Compound, Space group, System, Functional, Remark, Result, lab value
orthorhombic FeCoNi6, Cmcm, +0.5% biaxial strain in the (010) plane, HSE, -, calculated VBM–CBM gap 0.00 eV, -
tetragonal LaZnSbO, P4/nmm, "substitutional lithium on the zinc site, in the growth that favours it most", r²SCAN with HSE06 band edges, "Its formation energy is below zero at every Fermi level, so either the crystal takes up this defect in bulk, or a competing phase that would limit it isn't listed", defect formation energy at mid-gap -0.42 eV, -
"crystalline Ir/amorphous HfSiO4 interface, with 2 interfacial O atoms per nm²", -, -, r²SCAN with HSE06 band edges, a learned potential made the glass; doubtful, E_F − E_v at the interface 3.143 eV, -
D024 HfPd3, P63/mmc, -, GGA-PBE, -, cell parameter a 5.665 Å; unit-cell edge length c 9.290 Å, "a = 5.606, c = 9.211 Å (TiNi3 type)"
tetragonal ScCrIr4Ga2, P4/mmm, -, r²SCAN, -, scandium 3d density of states at the Fermi energy per eV per scandium atom 0.13; chromium 3d density of states at the Fermi energy per eV per chromium atom 0.44; iridium 5d density of states at the Fermi energy per eV per iridium atom 0.41; gallium 4s density of states at the Fermi energy per eV per gallium atom 0.012; gallium 4p density of states at the Fermi energy per eV per gallium atom 0.11, -
hexagonal Cr2Cu3Sb4, P6_3/mmc, -, r²SCAN, -, total DOS at the Fermi energy calculated with SOC 0.41 per eV per atom, -
monoclinic Mn3RhAl4, P2/m, -, r²SCAN+SOC, -, orbital magnetic moment of rhodium with spins along the b axis 0.003 μ_B, -
triclinic Ge2ClF4, P1, -, r²SCAN, -, hole effective mass m_h* at 18° from [010] 2.7 m₀; effective mass of holes at 15° to the c-axis 7.8 m₀; hole effective mass at 16° from the a* axis 31 m₀, -
BaZnMnTe3, Cmcm, -, r²SCAN+rVV10, -, elastic tensor component C44 9.1 GPa; elastic tensor component C55 22.3 GPa; elastic tensor component C66 25.5 GPa, -
trigonal WMoTeSe2S, P3m1, -, r²SCAN+rVV10, -, tungsten 5d occupation number per atom 5.1; occupied W 5d band centre relative to E_F -2.95 eV; molybdenum 4d occupation number per atom 5.1; occupied Mo 4d band centre relative to E_F -3.64 eV; tellurium 5s occupation number per atom 1.8; occupied Te 5s band centre relative to E_F -11.46 eV, -
orthorhombic Sr2SnO4, Cmce, -, r²SCAN shifted to the HSE06 gap, -, real part of the refractive index for E ∥ a at 589 nm 1.87; refractive index along the b axis at 589 nm 1.90; index of refraction along c at a wavelength of 589 nm 1.89, -
tetragonal Sc2MoO6, P4_2/mnm, -, r²SCAN, -, Pugh's ratio B/G 2.20; longitudinal sound velocity v_L 8.42 km/s; shear-wave speed c_s 4.48 km/s; mean sound speed 5.00 km/s; Debye characteristic temperature 657 K; κ_min 1.9 W m⁻¹ K⁻¹, -